First-principles data

| Crystal | Space group | System | Functional | Remark | Result |
|---|---|---|---|---|---|
| InSbS3 | Pnma | - | r2SCAN+rVV10 | - | highest phonon frequency ω_max 324 cm⁻¹; highest zone-center longitudinal optical phonon frequency 324 cm⁻¹; mean vibrational frequency 183 cm⁻¹; Debye temperature from the mean phonon frequency 352 K; max. phononic bandgap width 0 cm⁻¹; zero-point energy 34.1 meV per atom |
| Ba3SnO5 | I4/mcm | - | r2SCAN | - | splitting of the top two valence bands 0.00 eV |
| YGaGe | P3m1 | - | r2SCAN | metallic, and in good metals electrons carry most of the heat | Pugh's ratio B/G 1.60; compressional wave velocity 4.78 km/s; transverse acoustic velocity 2.79 km/s; mean sound velocity vm 3.10 km/s; θ_Debye 334 K; κ_min 0.76 W/(m·K) |
| Cd4HgS4Se | R3m | - | PBEsol | - | bulk modulus K 59 GPa |
| Sc2MoGa5 | I4mm | - | PBEsol | - | lowest optical-branch frequency at the BZ center (negative for an imaginary mode) 68.23 cm⁻¹ |
| CrPdAl2 | P4/mmm | - | r2SCAN | metallic, and in good metals electrons carry most of the heat | Pugh's ratio B/G 3.23; compressional wave velocity 5.49 km/s; transverse acoustic velocity 2.57 km/s; mean sound velocity vm 2.89 km/s; θ_Debye 354 K; κ_min 1.0 W/(m·K) |
| Cu4ZrS4 | I-42m | - | r2SCAN | - | wavenumber ν̃ of the most intense IR line 424 cm⁻¹; intensity of the strongest infrared line 601 km/mol; total infrared absorption intensity 1126 km/mol; highest polar longitudinal optical phonon frequency 437 cm⁻¹ |
| Sr3CaCoO6 | R-3c | - | r2SCAN+U shifted to the HSE06 gap | - | ordinary refractive index at 589 nm 2.21; refractive index nc at 589 nm 2.26 |
| Y2WO3(SeO3)3 | P-1 | - | r2SCAN | - | W-site Vzz 24.3 ×10²¹ V/m²; tungsten electric field gradient (EFG) asymmetry parameter 0.71 |
| Cd3SiO5 | P4/nmm | Li on Cd's site, site 4d at 0 0 0 | r2SCAN with HSE06 band edges | further charges may be stable | acceptor ionization energy (0/1-) 0.97 eV; (0/1-) defect level below the bottom of the conduction band 1.55 eV |
| K3Na3PuI8 | R-3m | - | r2SCAN+U | - | Pu atomic magnetic moment μ(Pu) 5.70 μ_B |
| Ca3N2 | R-3c | C substituting for N (C_{N}) | r2SCAN with HSE06 band edges | - | ZPL position for hole capture by a center of charge -1 1.48 eV; relaxation energy E_rel (hole capture, initial charge -1) 0.46 eV; ⟨ħω⟩ (h⁺ capture, initial q = -1) 36 meV; lower bound on the HR factor for hole capture at charge -1 12.9; classical activation barrier to radiationless hole capture at a centre of charge -1 0.56 eV; Eem (radiative h⁺ capture, initial charge -1) 1.02 eV |
| ScNi2Zn | P4/mmm | neutral Sc vacancy, 32-atom cell, from the pure elements | HSE06 | doubtful: it includes the strain energy of another functional's geometry | formation energy 3.4 eV |
| K3NiO2 | P42/mnm | - | r2SCAN | without LO-TO splitting | highest optical phonon frequency at Γ 683 cm⁻¹ |
| Nb2Ni3Si Laves phase | - | - | r2SCAN | - | cell parameter a 4.825 Å; unit-cell parameter c 7.642 Å; calculated density 8.405 g/cm3; ⟨dNN⟩ 2.495 Å; shortest interatomic distance 2.376 Å |
| B2 ErZn | - | neutral Er vacancy (V_{Er}), Er-rich chemical potentials | r2SCAN | - | formation energy 2.4 eV |
| Ti4Fe3Ir | P4/mmm | - | PET-OMat-S (machine-learned potential) | - | heat of formation -0.5 eV/atom |
| CuO | P42/mmc | (110) in-plane biaxial strain of +0.75% | optB86b-vdW | - | electronic DOS in a window of about ±0.2 eV centered on the Fermi energy 0.558 states/eV per atom; average band velocity magnitude at EF 2.972 10⁵ m/s; strain energy 0.483 meV per atom; ⟨σ∥⟩ (tension positive) 1.008 GPa |
| In2S3 | P61 | - | r2SCAN+rVV10 and r2SCAN | signs depend on the cell's orientation | e14 coefficient -0.02 C m⁻²; e15 coefficient -0.04 C m⁻²; e31 coefficient 0.04 C m⁻²; e33 coefficient 0.37 C m⁻² |
| Cu4Zr2Se3S3 | Cm | - | r2SCAN | - | hole eff. mass (directional harmonic avg.) 0.678 m_0; largest normal-mode wavenumber at the simulation cell's Brillouin-zone center 364.1 cm⁻¹; formation energy referenced to the C2/m phases of Cu2ZrS3 and Cu2ZrSe3 9.114 meV per atom |
| Sc6TaVO2 | Fm-3m | - | r2SCAN | - | electronic DOS in a window of about ±0.2 eV centered on the Fermi energy 0.873 states/eV per atom; spin polarization near EF -30.10 %; maximum local spin moment 2.999 μ_B |
| pyrope (Mg3Al2Si3O12) | - | B substituting for Si (B_{Si}), growth conditions most conducive to defect formation | r2SCAN with HSE06 band edges | further charges may be stable | defect formation energy at mid-gap 0.70 eV |
| K6Zn3O | C2/m | at the lattice parameters of K6Hg3O | PBEsol | - | computed band-gap energy 0.0 eV |
| Ti2Ni2Cu2InAl | P-4m2 | on the lattice of Ti2Pt2Cu2InAl | r2SCAN | - | electronic DOS in a window of about ±0.2 eV centered on the Fermi energy 0.548 states/eV per atom |